Simulation summary

Within r2SCAN, PrGeBO5 (P31) (remark: 4f levels left out) is found to have an energy above the ground-state hull of 0.0 meV atom⁻¹ and a ρ of 5.28 g/cc.